According to DFT-r2SCAN, AgLi3N4O12 (space group #155) has an Ag 4d orbital occupancy per atom of 9.9, an occupied Ag 4d band centre relative to the VBM of -1.00 eV, a N 2p orbital occupancy per atom of 1.8, an occupied N 2p band centre relative to the VBM of -8.44 eV, an O 2p orbital occupancy per atom of 4.5 and an occupied O 2p band centre relative to the VBM of -3.87 eV. At the M08-SO level, the lithium titanium ruthenium antimonide LiTiRuSb (space group #216) shows a calculated VBM–CBM gap of 3.94 eV. At the optB88-vdW level, wurtzite ZnO (space group P63mc) (+1% uniaxial strain along [1-100]) shows a calculated min. direct gap of 0.946 eV. In the lab, unstrained ZnO (P63mc) shows a band gap of 3.2 eV (300 K). According to r2SCAN with HSE06 band edges, Fe_Ti in lead zirconium titanium oxide Pb2ZrTiO6 (space group #160) (remark: further charges may be stable) has a ZPL (e⁻ capture at q = +1) of 2.90 eV, a relaxation energy E_rel (electron capture, initial charge +1) of 1.01 eV, a mean phonon energy of the q → q − 1 electron-capture transition with q = +1 of 73 meV, a photoluminescence peak energy for radiative recombination of a conduction-band electron with the defect in charge state +1 of 1.89 eV and a luminescence band width at room temperature for capture of an electron by the defect with charge +1 of 0.68 eV.